First-principles data

BaSr3Mg2As2P2 in Cm, no. 8 by mBEEF → energy of mixing from BaSr3Mg2As4 and BaSr3Mg2P4 in the Cm structure -4.840 meV/atom